First-principles data

We ran r2SCAN+rVV10 on Na₂TiSb₂Se₆ in C2/m and found that its nearest-neighbour Ti–Se distance is 2.57 Å, its nearest-neighbour Sb–Se distance is 2.80 Å and its nearest-neighbour Na–Se distance is 2.96 Å.

When Pd₅S₂ in C2/c is calculated with DFT (r2SCAN), the nearest-neighbour Pd–S distance is 2.33 Å.

We ran DFT (r2SCAN) on Sr₂Au₁₂Zn₅ in R-3m and found that its nearest-neighbour Au–Zn distance is 2.64 Å, its distance between nearest zinc atoms is 2.67 Å and its nearest-neighbour Sr–Au distance is 3.31 Å.

When Hf₃Ni₇ in P-1 is calculated with DFT (r2SCAN), the distance between nearest nickel atoms is 2.39 Å and the nearest-neighbour Hf–Ni distance is 2.57 Å.

When ZrCuAuIn in F-43m is calculated with DFT (r2SCAN), the nearest-neighbour Cu–In distance is 2.86 Å, the nearest-neighbour Zr–Au distance is 2.86 Å and the nearest-neighbour Zr–Cu distance is 2.86 Å.

When Sr₂PdSn₆ in P-3m1 is calculated with DFT (r2SCAN), the nearest-neighbour Pd–Sn distance is 2.78 Å and the nearest-neighbour Sr–Sn distance is 3.47 Å.

When Ti5Sb3N in P63/mcm is calculated with DFT (r2SCAN), the nearest-neighbour Ti–N distance is 2.15 Å, the nearest-neighbour Ti–Sb distance is 2.77 Å and the distance between nearest titanium atoms is 2.77 Å.

When MnPtS₄ in C2/m is calculated with r2SCAN+rVV10, the nearest-neighbour Mn–S distance is 2.35 Å and the nearest-neighbour Pt–S distance is 2.38 Å.

When FeHfCl₆ in C2/c is calculated with r2SCAN+U+rVV10, the nearest-neighbour Hf–Cl distance is 2.44 Å and the nearest-neighbour Fe–Cl distance is 2.47 Å.

When Y₆CN₂S₂ in C2/m is calculated with DFT (r2SCAN), the nearest-neighbour Y–C distance is 2.40 Å, the nearest-neighbour Y–N distance is 2.43 Å and the nearest-neighbour Y–S distance is 2.66 Å.

When CsErTa6Br18 in P-31c is calculated with r2SCAN+rVV10, the nearest-neighbour Ta–Br distance is 2.59 Å, the nearest-neighbour Er–Br distance is 2.78 Å and the nearest-neighbour Cs–Br distance is 3.93 Å.

We ran r2SCAN+U on MnCrO₃ in P-1 and found that its nearest-neighbour Mn–O distance is 1.89 Å and its nearest-neighbour Cr–O distance is 1.95 Å.

We ran r2SCAN+rVV10 on SrCa2F in Fd-3m and found that its nearest-neighbour Ca–F distance is 2.28 Å and its nearest-neighbour Sr–Ca distance is 4.36 Å.

We ran DFT (r2SCAN) on ScCrS₃ in R-3 and found that its nearest-neighbour Cr–S distance is 2.42 Å and its nearest-neighbour Sc–S distance is 2.55 Å.

We ran r2SCAN+rVV10 on BaSrPb2Br8 in Pmmm and found that its nearest-neighbour Sr–Br distance is 3.16 Å, its nearest-neighbour Pb–Br distance is 3.17 Å and its nearest-neighbour Ba–Br distance is 3.26 Å.

We ran r2SCAN+rVV10 on Tl₃RuCl₇ in Cm and found that its nearest-neighbour Ru–Cl distance is 2.31 Å and its nearest-neighbour Tl–Cl distance is 2.78 Å.

When Ba₆P₃ICl₂ in C2/m is calculated with r2SCAN+rVV10, the nearest-neighbour Ba–P distance is 3.13 Å, the nearest-neighbour Ba–Cl distance is 3.42 Å and the nearest-neighbour Ba–I distance is 3.54 Å.

When Zr₂Au₃Ga in Pmm2 is calculated with DFT (r2SCAN), the nearest-neighbour Au–Ga distance is 2.58 Å, the distance between nearest gold atoms is 2.73 Å, the nearest-neighbour Zr–Au distance is 2.98 Å and the distance between nearest zirconium atoms is 3.00 Å.

We ran r2SCAN+U on Sr₆BiFe(BO₃)₆ in R-3 and found that its nearest-neighbour B–O distance is 1.36 Å, its nearest-neighbour Fe–O distance is 2.03 Å, its nearest-neighbour Bi–O distance is 2.36 Å and its nearest-neighbour Sr–O distance is 2.52 Å.

We ran r2SCAN+U on Sc₃Np(BO₃)₄ in R3 and found that its nearest-neighbour B–O distance is 1.37 Å, its nearest-neighbour Sc–O distance is 2.05 Å and its nearest-neighbour Np–O distance is 2.45 Å.

We ran r2SCAN+rVV10 on Li₂CdSnSe₄ in Pna2₁ and found that its nearest-neighbour Li–Se distance is 2.51 Å, its nearest-neighbour Sn–Se distance is 2.53 Å and its nearest-neighbour Cd–Se distance is 2.63 Å.

When Ba₂InSn₇ in P-4m2 is calculated with DFT (r2SCAN), the distance between nearest tin atoms is 2.92 Å, the nearest-neighbour In–Sn distance is 3.02 Å and the nearest-neighbour Ba–Sn distance is 3.76 Å.

We ran DFT (r2SCAN) on Ti₃Ru in Immm and found that its nearest-neighbour Ti–Ru distance is 2.57 Å.

When Sr₂UTiS₆ in C2/m is calculated with DFT (r2SCAN), the nearest-neighbour Ti–S distance is 2.45 Å, the nearest-neighbour U–S distance is 2.61 Å and the nearest-neighbour Sr–S distance is 2.98 Å.

When RbBr₂F₁₁ in I4/mcm is calculated with DFT (r2SCAN), the nearest-neighbour Br–F distance is 1.75 Å and the nearest-neighbour Rb–F distance is 2.87 Å.

When ScTi₃Sb₂ in I4mm is calculated with DFT (r2SCAN), the distance between nearest titanium atoms is 2.83 Å, the nearest-neighbour Sc–Sb distance is 2.84 Å and the nearest-neighbour Ti–Sb distance is 2.85 Å.

We ran r2SCAN+rVV10 on C₂₂H₃₈N₂O₆S₂ in P-1 and found that its nearest-neighbour H–N distance is 1.04 Å, its nearest-neighbour C–H distance is 1.08 Å, its distance between nearest carbon atoms is 1.37 Å and its nearest-neighbour O–S distance is 1.46 Å.

We ran r2SCAN+rVV10 on Cs₃Y₂Br₉ in R-3c and found that its nearest-neighbour Y–Br distance is 2.70 Å and its nearest-neighbour Cs–Br distance is 3.82 Å.

We ran r2SCAN+rVV10 on C6H10O5 in C2 and found that its nearest-neighbour H–O distance is 0.99 Å, its nearest-neighbour C–H distance is 1.09 Å and its nearest-neighbour C–O distance is 1.21 Å.

When Ba₃Zn₂Ge₂ in C2/m is calculated with DFT (r2SCAN), the nearest-neighbour Zn–Ge distance is 2.61 Å and the nearest-neighbour Ba–Zn distance is 3.31 Å.

We ran r2SCAN+U on Sr₂CoPdO₆ in P-1 and found that its nearest-neighbour Co–O distance is 1.85 Å, its nearest-neighbour Pd–O distance is 1.95 Å and its nearest-neighbour Sr–O distance is 2.43 Å.

We ran DFT (r2SCAN) on MgAu₂Zn₂ in I4/mmm and found that its distance between nearest zinc atoms is 2.56 Å, its nearest-neighbour Au–Zn distance is 2.66 Å and its nearest-neighbour Mg–Au distance is 2.90 Å.